Simulation summary

We ran DFT-r2SCAN on C₃Ge₃Mo₄Nb₂ (No. 15) and found that its first-neighbor distance r(Mo–C) is 2.14 Å, its first-neighbor distance r(Nb–C) is 2.18 Å and its first-neighbor distance r(Mo–Ge) is 2.68 Å.

We ran SevenNet-l3i5 (machine-learned potential) on InN (No. 216) (-1.5% biaxial strain in the (110) plane) and found that its min. optical phonon freq. at Γ (imag. as negative) is 435.6 1/cm.

When Zn2TeS (P-4m2) is calculated with r2SCAN + SOC, the undoped electrical conductivity over relaxation time along the a axis at 600 K is 1.9e-05 ×10¹⁸ per Ω m s, the undoped electrical conductivity over relaxation time along the a axis at 900 K is 0.0020 ×10¹⁸ per Ω m s, the intrinsic electrical conductivity in the c direction divided by the relaxation time at 600 K is 1.8e-05 ×10¹⁸ per Ω m s and the intrinsic electrical conductivity in the c direction divided by the relaxation time at 900 K is 0.0018 ×10¹⁸ per Ω m s.

We ran DFT-r2SCAN on BaCa₃Ge₂ (No. 26) and found that its hole effective mass along a is 0.34 m0, its hole effective mass along the c axis is 1.1 m0 and its hole mass along the b-axis is 26 m0.